First-principles data

At the r²SCAN level, rhombohedral Tl₂PbMo₂O₈ (R-3m, no. 166) shows an energy above the ground-state hull of 25 meV per atom, a cohesive energy per atom of 4.94 eV atom⁻¹, a density ρ of 6.81 g/cm3 and an energy of formation including the spin-orbit interaction of -1.730 eV atom⁻¹.

At the r²SCAN level, monoclinic Ba₂PtAgZn (P2₁/m, no. 11) shows a real part of the relative permittivity at 633 nm of -2.3 and an imaginary part of the dielectric function at 633 nm of 10.

According to r²SCAN+U, monoclinic Cs₃UCl₇ (Cm, no. 8) has an energy above the ground-state hull of 51 meV per atom and a density ρ of 3.47 g/cm3.

At the r²SCAN+rVV10 level, In (101) on top of BeO (11−20) (remark: this method failed a lab check: a work of adhesion's change between two substrates) shows a W_sep of 0.34 J/m^2, an effective work of adhesion min(W_sep, 2γ_metal) of 0.34 J/m^2 and an angle of contact of 110 deg.

At the r²SCAN+U level, trigonal LiZnCrF₆ (P-31c, no. 163) shows a m_n* parallel to the (001) plane of 9.0 m0 and a c-axis electron effective mass of 2.8 m0.

According to r²SCAN, tetragonal CaCuAuGa₂ (I-4m2, no. 119) (remark: metallic, and in good metals electrons carry most of the heat) has a Pugh ratio (K/G) of 3.95, a longitudinal sound velocity v_L of 3.69 km s⁻¹, a shear wave velocity of 1.61 km s⁻¹, an average sound velocity of 1.81 km s⁻¹, a Debye temperature θ_D of 203 K and a glass limit of κ_lat of 0.54 W m-1 K-1.

At the r²SCAN level, rhombohedral Sc₂PSe (R-3m, no. 166) shows a g(E_F) of 0.39 per eV per atom.

According to r²SCAN+rVV10, rhombohedral Zr₅P₂Te₄ (R-3m, no. 166) has an absorption cross section per unit volume of a small sphere in water from 400 to 700 nm of 16 μm²/μm³ and an absorption cross section per unit volume of a small sphere in water from 700 to 1350 nm of 5.4 μm²/μm³.

According to r²SCAN, orthorhombic ZrNiRhAu (Pmmm, no. 47) has a Drude plasma energy ħΩ_p of 2.60 eV, a Fermi-surface rms average of v_F of 5.18 ×10⁵ m/s, a figure of merit ρ_0λ of 45.7 ×10⁻¹⁶ Ω m², a smallest principal plasma frequency of 2.42 eV, a maximum plasma energy ħω_p of 2.80 eV and a product of resistivity and electron mean free path along the most favourable axis of 41.4 ×10⁻¹⁶ Ω m².

According to r²SCAN, tetragonal BaMnFeAs₂ (I-4m2, no. 119) has an a of 4.162 Å, a c-axis lattice parameter of 12.88 Å, a density ρ of 5.926 g/cm3, an average nearest-neighbor distance of 2.695 Å and a separation of the closest pair of atoms of 2.502 Å.

According to BLYP, monoclinic Co₂CuPtNi₂Si₆ (Pm, no. 6) (superlattice, 1/1 stacking) has a mean density of states in a window of roughly ±0.4 eV centred on E_F of 0.451 states/eV per atom.

According to WC, MgPbSn2S3Se (Pm) (remark: doubtful: it includes the strain energy of another functional's geometry) has a formation energy per atom of -0.66 eV atom⁻¹.

At the r²SCAN with spin–orbit coupling level, holes in InGa7O12 (P-1) shows a Seebeck coefficient at 300 K and a carrier concentration of 1e+18 cm⁻³ of 746 uV/K, a Seebeck coefficient at 300 K and a carrier concentration of 1e+19 cm⁻³ of 548 uV/K, a Seebeck coefficient at 300 K and a carrier concentration of 1e+20 cm⁻³ of 350 uV/K and a Seebeck coefficient at 300 K and a carrier concentration of 1e+21 cm⁻³ of 160 uV/K.

At the PBEsol level, monoclinic Sr₂ZrTiO₆ (C2/m, no. 12) (-0.8% (001) biaxial strain) shows a static dielectric constant ε_0 of 69.4.

At the r²SCAN and r²SCAN+rVV10 level, CuAlSnSe4 (I-4) (remark: signs depend on the cell's orientation) shows an ionic Pockels tensor component r41^ion of -1.07 pm/V, an ionic Pockels tensor component r63^ion of -0.23 pm/V, an ionic Pockels tensor component r51^ion of -0.31 pm/V and an ionic Pockels tensor component r13^ion of 0.21 pm/V.

According to HISS, W9SnPt17 (Imm2) has a mean density of states in a window of roughly ±0.4 eV centred on E_F of 0.400 states/eV per atom.

At the HSE06 level, the (001) surface of Ca2TiO4 (I4/mmm) (ending in O over Ca, from the bulk band edges) shows a surface ionisation energy of 5.21 eV.

According to r²SCAN, the (103) facet of orthorhombic La₃Pd₄P₄ (Immm, no. 71) has a vacuum work function of 2.81 eV.

At the PBEsol level, hexagonal ruthenium monoboride (P-6m2, no. 187) (-2% (10-10) biaxial strain) (remark: without LO-TO splitting) shows a maximum zone-center phonon frequency (no LO-TO splitting) of 595 1/cm.

According to r²SCAN+rVV10, tetragonal K₂CuAuBr₆ (I4/mmm, no. 139) has a splitting of the top two valence bands of 0.82 eV.

At the HSE06 level, triclinic In₂AlGaSe₄ (P1, no. 1) shows a calculated min. direct gap of 1.125 eV.

At the r²SCAN+rVV10 shifted to the HSE06 gap level, monoclinic C₁₄H₁₀MnN₆O₄ (Cc, no. 9) shows a direct absorption onset at α = 1 μm⁻¹ of 5.08 eV, a calculated onset–gap separation (E_onset − E_gap) of 1.48 eV, a direct absorption onset at α = 10 μm⁻¹ of 5.31 eV, a linear absorption coefficient (direct transitions, 589 nm) of 0.00 per μm and a theoretical maximum power conversion efficiency of a 0.5 μm thick solar cell from direct absorption of 0.2 %.

According to r²SCAN+rVV10, amorphous In50Sn50 oxide (remark: a learned potential made the glass) has a harmonic vibrational heat capacity per unit mass at 500 K of 0.427 kJ/(kg K) and a harmonic vibrational heat capacity per unit mass at 600 K of 0.440 kJ/(kg K).

At the r²SCAN level, monoclinic Li₃Mn₂PuSe₆ (C2/m, no. 12) shows a Mn local moment of 4.16 μB and a Pu local moment of 4.42 μB.

According to rVV10, SiGeS2Se2 (Imma) has a bulk modulus B_0 of 21 GPa.

According to rVV10, rhombohedral ditin trioxide (R-3, no. 148) (+1.2% (0001) biaxial strain) has a lowest ω_opt(Γ) (< 0 if imaginary) of 107.4 1/cm.

At the r²SCAN level, chalcopyrite zinc tin diarsenide shows a Zn rms displacement ⟨u²⟩^(1/2) per Cartesian component at 0 K of 4.8 pm, a Zn rms displacement ⟨u²⟩^(1/2) per Cartesian component at 300 K of 11.0 pm, an As rms displacement ⟨u²⟩^(1/2) per Cartesian component at 0 K of 4.2 pm, an As rms displacement ⟨u²⟩^(1/2) per Cartesian component at 300 K of 9.4 pm, a Sn rms displacement ⟨u²⟩^(1/2) per Cartesian component at 0 K of 3.8 pm and a Sn rms displacement ⟨u²⟩^(1/2) per Cartesian component at 300 K of 9.5 pm.

According to r²SCAN+rVV10 shifted to the HSE06 gap, rhombohedral Ra₂AsCl (R-3m, no. 166) has an index of refraction at 589 nm for light polarized perpendicular to the c-axis of 2.85 and a refractive index for 589 nm light polarised parallel to the c-axis of 2.70.

According to r²SCAN shifted to the HSE06 gap, tetragonal silver orthosilicate (P4₂/n, no. 86) has an index of refraction at 589 nm for light polarized perpendicular to the c-axis of 2.39 and a refractive index for 589 nm light polarised parallel to the c-axis of 2.36.

According to PBEsol+SOC, cupric molybdate-III (remark: not the ground state; doubtful) has a net magnetization of 0.00 Bohr magnetons per atom.

At the r²SCAN+rVV10 level, C6H6NO6PZn (P21/m) shows a mean N Bader volume of 13.4 Å3, a mean H Bader volume of 4.2 Å3, a mean Zn Bader volume of 8.7 Å3, a mean C Bader volume of 9.8 Å3, a mean P Bader volume of 3.4 Å3 and a mean O Bader volume of 16.3 Å3.

At the vdW-DF-C09 level, rhombohedral Ti₄VMo₃C₄ (R3m, no. 160) (remark: doubtful: it includes the strain energy of another functional's geometry) shows a formation energy per atom of -0.48 eV atom⁻¹.